Computed values

| Formula | Space group | Case | Theory | Remark | Result |
|---|---|---|---|---|---|
| CoIr3 | Pmm2 | - | r2SCAN | - | Co spin moment magnitude (with SOC) 2.15 μ_B; total spin moment M_spin with spin–orbit coupling (SOC) 2.97 μB per formula unit |
| L12 MnPt3 | - | Ru-on-Pt substitution, sublattice concentration 1/24 | r2SCAN+rVV10 | doubtful | density of states within about 0.4 eV of the Fermi energy 0.684 states/eV per atom; near-EF spin polarization 14.99 %; total magnetization of the cell 33.22 μ_B; maximum site-projected spin moment 4.095 μ_B |
| Sc3ZrC2Se2 | P3m1 | - | r2SCAN | - | unscreened Drude ħω_p 2.82 eV; minimum unscreened plasma energy over polarizations 0.64 eV; energy of the lowest plasmon mode 0.97 eV; interband transition threshold 0.42 eV; energy width of the transparent range above the plasmon 0.30 eV; solar absorptance αs (opaque) 62 % |
| triclinic NO2SrW | P1 | - | r2SCAN | - | plasma frequency 2.88 eV; rms band velocity at the Fermi level 5.20 ×10⁵ m/s; λ × ρ0 33.4 ×10⁻¹⁶ Ω m²; minimum plasma energy ħω_p 1.76 eV; maximum Drude plasma frequency 3.99 eV; ρ0λ along the best axis 18.8 ×10⁻¹⁶ Ω m² |
| rhombohedral Bi6O12Pb | R-3 | - | r2SCAN | - | Pb 6s partial density of states at the Fermi level per eV per Pb atom 0.002; Pb 6p partial density of states at the Fermi level per eV per Pb atom 0.030; Bi 6s partial density of states at the Fermi level per eV per Bi atom 0.30; Bi 6p partial density of states at the Fermi level per eV per Bi atom 0.080; O 2p partial density of states at the Fermi level per eV per O atom 0.53 |
| orthorhombic BCoO3 | Pbca | - | r2SCAN | - | elastic shear modulus 175 GPa; modulus of elasticity in tension 433 GPa |
| trigonal Mn2Ru(CN)6 (manganese(II) hexacyanoruthenate(II)) | P-31m | absolute temperature 300 K | r2SCAN | - | CV/V 2.06 MJ/(m³ K) |
| orthorhombic Ag3La3Pd2 | Cmcm | - | r2SCAN | - | principal EFG component Vzz at the Pd site -11.1 ×10²¹ V/m²; ηQ(Pd) 0.88; magnitude of the Pd quadrupole coupling constant 177 MHz; highest nuclear quadrupole resonance frequency of palladium 47.8 MHz |